Computed values

MnAsSe in P21/c / DFT (r2SCAN) / net magnetic moment: 1.31 μB per formula unit
Cu2FeF5 in C2/c / PBE+U (remark: another spin order may be lower) / magnetic moment: 5.00 μB/formula unit
Ra3Ba4AcCoHf7O24 in P3 / DFT (r2SCAN) / magnetic moment: 0.00 μB/formula unit
V2WMoS8 in P-6m2 / rev-vdW-DF2 (remark: another spin order may be lower) / total spin moment per formula unit: 1.40 μB